Calculated properties

Calculations on NbWCl$_6$ (C2) with r²SCAN+U+rVV10 yield a unit cell volume (16 atoms) of 371.7 Å³ and a volume per atom of 23.23 Å³.

Calculations on HfTiSi$_2$ (Pmc2$_1$) with PBE yield a cell volume V of 129.2 Å³ and a number of formula units Z of 2.

With PBE, we obtain for NiIn3 (C2/m) a cell volume (Z = 2) of 175.5 Å³.

With PET-OMat-S (machine-learned potential), we obtain for KNaCaSn (F-43m) a volume of the conventional unit cell (Z = 4) of 504.7 Å³.

Calculations on Li$_4$(O$_2$)F$_3$ (C2/m) with r2SCAN yield a volume of the unit cell of 160.6 Å³ and a number of atoms in the cell of 18.

Calculations on LuSi2NbO8 (I-4) with PET-OMat-S+D3(BJ) (machine-learned potential) yield a cell volume (24 atoms) of 236.2 Å³.

Calculations on Cu$_2$CdSiSe$_2$Te$_2$ (C2) with r2SCAN yield a unit cell volume (16 atoms) of 401.6 Å³.

Calculations on InGaO$_2$ (Cmmm) with PBE yield a cell volume of 306.5 Å³ and a number of formula units Z of 4.

With PBEsol, we obtain for SrNi4P2 (Cmmm) a unit cell volume of 202.8 Å³ and a number of formula units Z of 2.

Calculations on NaLi$_2$AgI$_4$ (Aem2) with r2SCAN yield a cell volume V of 1156 Å³, a number of atoms in the cell of 32 and a volume per atom of 36.12 Å³.

With r2SCAN, we obtain for irarsite (IrAsS) (P2$_1$3) a volume of the conventional unit cell (12 atoms) of 196.2 Å³.

With r²SCAN+rVV10, we obtain for TlIrH$_2$Cl$_8$ (P$\bar{1}$) a volume of the conventional unit cell of 271.6 Å³, a number of atoms in the cell of 12 and a volume per atom of 22.63 Å³.

Calculations on Nb$_3$Cr$_2$Mo$_4$ (P$\bar{3}$m1) with HSE06 yield a volume of the conventional unit cell of 136.6 Å³ and a number of atoms in the cell of 9.

With r2SCAN, we obtain for BaGe$_6$ (Cmcm) a unit cell volume (28 atoms) of 672.2 Å³.

Calculations on In$_2$AlP$_3$ (P1) with GFN1-xTB (tight binding) yield a cell volume of 294.9 Å³ and a number of formula units Z of 2.

With HSE06, we obtain for orthorhombic CaZrO3 (Pnma) a unit cell volume (Z = 4) of 257.0 Å³.

Calculations on Y2Ni3PtIn2 (P3m1) with r2SCAN yield a cell volume V (8 atoms) of 146.2 Å³.

Calculations on Cd3ZnS3Se (Imm2) with PET-OMat-S (machine-learned potential) yield a cell volume V of 813.7 Å³, a number of atoms in the cell of 32 and a volume per atom of 25.43 Å³.

With r2SCAN, we obtain for Mn3Co (P4/mmm) a cell volume of 51.68 Å³ and a number of atoms in the cell of 4.

Calculations on YNiAuZn (R3m) with r²SCAN+SOC yield a unit cell volume (hexagonal axes, 12 atoms) of 219.1 Å³.

With PET-OMat-S (machine-learned potential), we obtain for ScTi$_2$Ga$_4$ (I4/mmm) a cell volume (Z = 2) of 239.6 Å³ and a volume per atom of 17.12 Å³.

Calculations on Hf$_2$MoSnTe$_6$S$_2$ (P2/m) with rev-vdW-DF2 yield a conventional cell volume (Z = 1) of 338.1 Å³ and a volume per atom of 28.18 Å³.

With LDA, we obtain for Ag2Cu2PF (P4mm) a unit cell volume (6 atoms) of 86.25 Å³.

Calculations on CdO (Pm-3m) with SevenNet-0 (machine-learned potential) yield a unit-cell volume of 24.93 Å³ and a number of atoms in the cell of 2.